Within PET-OMat-S (machine-learned potential), O3-sodium cobalt oxide is found to have a cell volume V (hexagonal axes, Z = 3) of 115.4 Å³.

the strontium hafnium niobium oxide Sr₂HfNbO₆ in P4/mmm was studied in GGA-PBE, where its cell volume V (10 atoms) equals 138.0 Å³.

stannic oxide (SnO₂) in C222₁ was studied in GGA-PBE, where its cell volume V (Z = 8) equals 564.6 Å³ and its volume per atom equals 23.52 Å³.

the cesium copper fluoride Cs₄Cu₃F₁₀ in C2 was studied in r²SCAN, where its cell volume V equals 623.2 Å³ and its number of formula units Z equals 2.

Within r²SCAN+rVV10, the cesium copper neptunium sulfide CsCuNpS₃ in Cmcm is found to have a cell volume V of 620.6 Å³ and a number of formula units Z of 4.

MoSi2-type AlAu₂ was studied in EAM (force field), where its cell volume V equals 104.2 Å³, its number of atoms in the cell equals 6 and its volume per atom equals 17.37 Å³.

Within r²SCAN, K₅(CN₂)₃ in Im3̄m is found to have a cell volume V (Z = 2) of 504.0 Å³.

intermetallic Fe₈Co₇Ni in R3m was studied in r²SCAN, where its cell volume V (hexagonal axes, 48 atoms) equals 545.8 Å³.